With HSE06+D3, we obtain for CBr<sub>3</sub>F<sub>3</sub>Ge [C2/m, monoclinic] (under 3 GPa pressure) a volume of 21 Å³/atom. With DFT (r2SCAN), we obtain for V<sub>3</sub>CrGaSe<sub>8</sub> [R3m, rhombohedral] (remark: without LO-TO splitting) a highest-frequency Γ mode without LO–TO splitting of 332 cm-1.